Computed values

Task: estimate the r2SCAN+rVV10 result for K₂SrHgSb₂ (Pmc2₁, #26).
Answer: unit cell volume (Z = 2) 395.8 Å³

Task: estimate the MACE-MPA-0+D3(BJ) (machine-learned potential) result for SnGe₂S₂O₄ (P1, #1).
Answer: cell volume 158.2 Å³ and number of formula units Z 1

Q: What does r²SCAN give for V₂CdC (P-3m1, #164)?
A: The unit cell volume is 104.6 Å³ and the number of atoms in the cell is 8.

Task: estimate the vdW-DF-cx result for PbZrO₃ (Pnma, #62).
Answer: cell volume (20 atoms) 283.2 Å³

Task: estimate the r2SCAN+rVV10 result for C₂₆H₁₈N₆O₁₂ (P-1, #2).
Answer: cell volume 600.2 Å³ and number of atoms in the cell 62

Task: estimate the MACE-MPA-0 (machine-learned potential) result for Co₄Ga₃Sn (R-3m, #166).
Answer: volume of the unit cell (hexagonal axes) 306.6 Å³ and number of formula units Z 3

Task: estimate the r²SCAN result for CoZn (P-6m2, #187).
Answer: unit cell volume 24.14 Å³ and number of formula units Z 1

Task: estimate the PET-OMAD-S (machine-learned potential) result for Ca2Al4SeS7 (Pm).
Answer: unit cell volume 303.3 Å³ and number of atoms in the cell 14

Q: What does r2SCAN+U give for Na₃Ni₂FeO₆ (C2/m, #12)?
A: The unit cell volume (24 atoms) is 242.4 Å³.

Task: estimate the r²SCAN result for NaBiAl₂O₆ (R3, #146).
Answer: conventional cell volume (hexagonal axes) 318.6 Å³ and number of atoms in the cell 30

Task: estimate the r²SCAN result for Cu₄ZrS₄ (I-42m, #121).
Answer: cell volume (18 atoms) 333.4 Å³ and volume per atom 18.52 Å³

Q: What does MACE-MPA-0 (machine-learned potential) give for CrB-type VB?
A: The volume of the unit cell is 73.26 Å³, the number of atoms in the cell is 8 and the volume per atom is 9.158 Å³.

Q: What does PET-OMat-S (machine-learned potential) give for CaHgO₂ (R-3m, #166)?
A: The unit-cell volume (hexagonal axes, Z = 3) is 216.1 Å³.

Task: estimate the PBEsol result for MgZrNi₂ (Fm-3m, #225).
Answer: cell volume V 235.4 Å³ and number of formula units Z 4

Task: estimate the r²SCAN result for Cr7C3 (P63mc).
Answer: cell volume (20 atoms) 185.4 Å³

Task: estimate the r2SCANh result for Bi2Mg4O9 (P-3c1).
Answer: unit cell volume (Z = 2) 340.5 Å³ and volume per atom 11.35 Å³

Q: What does PET-MAD-S 1.6 (machine-learned potential) give for Hf₃Sn (Cmcm, #63)?
A: The unit cell volume is 343.8 Å³ and the number of formula units Z is 4.

Task: estimate the LDA result for ZrRhSb (F-43m, #216).
Answer: unit-cell volume 239.6 Å³ and number of formula units Z 4

Task: estimate the r2SCAN+rVV10 result for α-GeTe.
Answer: unit cell volume (hexagonal axes) 163.3 Å³ and number of atoms in the cell 6

Q: What does r²SCAN give for Fe₄CoB₃ (Cmcm, #63)?
A: The cell volume (32 atoms) is 286.4 Å³.

Q: What does PBEsol give for MoCu (P4/nmm, #129)?
A: The unit-cell volume is 54.68 Å³ and the number of atoms in the cell is 4.

Task: estimate the PBEsol result for TiNb₅C₃ (R3, #146).
Answer: volume of the unit cell (hexagonal axes, Z = 3) 367.3 Å³

Task: estimate the r2SCAN+rVV10 result for AuVSe₃ (P-3m1, #164).
Answer: unit cell volume (10 atoms) 211.0 Å³

Q: What does HSE12 give for Ta2Nb3Ni (R-3m)?
A: The unit cell volume (hexagonal axes) is 306.0 Å³ and the number of atoms in the cell is 18.

Q: What does PBEsol give for HfVAu4 (P4/mmm)?
A: The unit-cell volume (Z = 1) is 102.2 Å³ and the volume per atom is 17.03 Å³.

Q: What does PBE give for NbCo₂Al (P4/mmm, #123)?
A: The unit-cell volume is 51.40 Å³, the number of formula units Z is 1 and the volume per atom is 12.85 Å³.

Q: What does r²SCAN give for CdHfF₆ (Fm-3m, #225)?
A: The unit cell volume is 600.3 Å³, the number of formula units Z is 4 and the volume per atom is 18.76 Å³.

Task: estimate the PBEsol result for CoNiSi2 (P21).
Answer: unit cell volume (8 atoms) 86.29 Å³ and volume per atom 10.79 Å³

Q: What does r²SCAN give for Cd₂Be₃STe₄ (R3m, #160)?
A: The unit-cell volume (hexagonal axes) is 766.0 Å³ and the number of formula units Z is 3.

Task: estimate the LDA result for Al₃P₂N (I-4m2, #119).
Answer: conventional cell volume 192.8 Å³, number of formula units Z 2 and volume per atom 16.07 Å³

Q: What does r²SCAN give for Nb2RuAl3 (P63/mmc)?
A: The unit-cell volume (Z = 2) is 185.4 Å³.

Task: estimate the MS-PBEl result for BaSr₂ZnTe₄ (P2/m, #10).
Answer: unit-cell volume (8 atoms) 303.7 Å³ and volume per atom 37.97 Å³